DFT results

ZnGeTeO₆ (P312, no. 149) was studied in DFT-r2SCAN, where its unit-cell volume (Z = 1) equals 97.02 Å³. C₁₂H₄F₄Cl₂O₂ (P1̄, no. 2) was studied in r²SCAN+D3(BJ), where its conventional cell volume equals 296.4 Å³ and its number of atoms in the cell equals 24. Within DFT-PBEsol, SrMg₂P₂O₈ (R3̄, no. 148) is found to have a unit-cell volume (hexagonal axes) of 437.2 Å³ and a number of formula units Z of 3. C15H11BrN2O (P-1) was studied in r²SCAN+rVV10, where its unit cell volume (Z = 2) equals 628.8 Å³.